1. (010)-oriented Cs₃NaPt₂(CN)₈·3H₂O surface (C2/c, no. 15), Cs (out of CsH₂) termination above Pt₂C₈N₆, 2 N, 2 H (out of CsH₂) and 4 H, from the bulk band edges: r²SCAN+rVV10 CBM depth below vacuum 3.60 eV
2. (101)-oriented CaCuF₄ surface (I4/mcm, no. 140), F termination above Cu, from the bulk band edges: r²SCAN CBM depth below vacuum 5.14 eV
3. (100)-oriented AgAuF₄ surface (I4/mcm, no. 140), 2 F termination above AgAu, from the bulk band edges: r²SCAN CBM depth below vacuum 5.97 eV
4. (011)-oriented BaBi₂O₆ surface (Fddd, no. 70), O termination above O and Bi, from the bulk band edges: HSE06 CBM depth below vacuum 5.56 eV
5. MgAu2F8 (C2/m), (11-1) surface, ending in F over F, Au (out of AuF), F (out of AuF), F and Mg, from the bulk band edges: r²SCAN+rVV10 CBM depth below vacuum 6.49 eV
6. (110)-oriented Rb₂WBr₆ surface (C2/m, no. 12), RbBr₃ termination above W, from the bulk band edges: r²SCAN+U+rVV10 CBM depth below vacuum 4.59 eV
7. (100)-oriented La₂Se₂S surface (Cmc2₁, no. 36), La₂Se₂S termination above La₂Se₂S, from the bulk band edges: r²SCAN+rVV10 CBM depth below vacuum 3.01 eV
8. Cd2Ge2As3P (C2), (11-1) surface, ending in P over CdGe, from the bulk band edges: HSE06 CBM depth below vacuum 4.37 eV